DFT results

With r²SCAN, we obtain for Zr$_2$Cu$_5$Zn$_5$ [Pmmm] a cell volume V of 172.1 Å³ and a number of atoms in the cell of 12. With optB88-vdW, we obtain for TiTa$_3$SSe$_7$ [Pm] a cell volume V of 268.7 Å³ and a number of atoms in the cell of 12. Calculations on Ba$_2$Ca$_2$Sn$_2$AsP$_3$ [Cm] with MACE-MPA-0 (machine-learned potential) yield a cell volume V (20 atoms) of 584.4 Å³. With SevenNet-0 (machine-learned potential), we obtain for AuGaO2 [P3m1] a cell volume V (4 atoms) of 55.78 Å³. With OFR2, we obtain for Pb$_3$Ge$_5$ [Pmm2] a cell volume V of 230.9 Å³ and a number of atoms in the cell of 8. Calculations on ScVMoO$_7$ [Pnma] with r2SCAN+rVV10 yield a cell volume V (40 atoms) of 643.6 Å³. With GFN1-xTB (tight binding), we obtain for Ge$_3$Si [Pmma] a cell volume V of 190.0 Å³, a number of formula units Z of 2 and a volume per atom of 23.75 Å³. Calculations on Hg$_2$ZnSeTe$_2$ [Cm] with GGA-PBEsol yield a cell volume V of 362.2 Å³, a number of formula units Z of 2 and a volume per atom of 30.18 Å³. With r2SCAN+SOC, we obtain for TiRuC [Pmn2$_1$] a cell volume V (6 atoms) of 71.25 Å³. With GGA-PBEsol, we obtain for Hf$_2$MoWO$_{10}$ [Cm] a cell volume V of 378.4 Å³ and a number of formula units Z of 2. Calculations on PbO [P63mc] with rev-vdW-DF2 yield a cell volume V of 158.0 Å³, a number of formula units Z of 4 and a volume per atom of 19.75 Å³. Calculations on rock-salt germanium selenide with LAK yield a cell volume V of 190.4 Å³, a number of formula units Z of 4 and a volume per atom of 23.80 Å³. With PET-MAD-S 1.6 (machine-learned potential), we obtain for Li$_2$HfO$_3$ (lithium hafnate) [C2/c] a cell volume V of 238.3 Å³ and a number of atoms in the cell of 24. Calculations on La$_2$AlSi$_2$ [Immm] with GGA-PBEsol yield a cell volume V (10 atoms) of 226.9 Å³. With PET-OMat-S+D3(BJ) (machine-learned potential), we obtain for W2Mo3S4Se6 [Cm] a cell volume V of 566.9 Å³ and a number of formula units Z of 2. Calculations on hexagonal niobium disilicide with GGA-PBEsol yield a cell volume V of 129.4 Å³, a number of atoms in the cell of 9 and a volume per atom of 14.38 Å³.